DFT results

## LaTh₃ in Pm-3m
r2SCAN+rVV10 results
magnetic moment: 0.00 μB per formula unit

## InSbTe₃ in R3m
r2SCANh results
magnetic moment: 0.00 μB per formula unit

## SrAgP in P-62m
r²SCAN results
magnetic moment: 0.00 μB per formula unit

## NiY₂SiO₆ in R-3
LDA results
remark: another spin order may be lower
magnetic moment: 2.0 μB per formula unit

## K₂(ClF₄)(HF₂) in C2/m
HSE06 results
magnetic moment: 0.00 μB per formula unit

## Cu₄SnP₁₀ in R3m
r2SCAN+rVV10 results
magnetic moment: 0.00 μB per formula unit

## NdPt2Si2 in I4/mmm
optB86b-vdW+U+SOC results
remark: another spin order may be lower
magnetic moment: 3.10 μB per formula unit

## K₃AgCu₂Br₈ in P-3m1
r2SCAN+rVV10 results
magnetic moment: 0.00 μB per formula unit